Computed values

Compound & Symmetry & Theory & Result \\
\hline
U2Pd2In & P4/mbm & r2SCAN & electron occupation of the 5s subshell per indium atom 1.1; In 5s-band center vs. EF (occupied states) -5.57 eV; electron occupation of the 5p subshell per indium atom 2.0; In 5p-band center vs. EF (occupied states) -2.15 eV \\
Na₂SrVCl₆ & R3, #146 & HSE06 & computed band gap 4.4 eV \\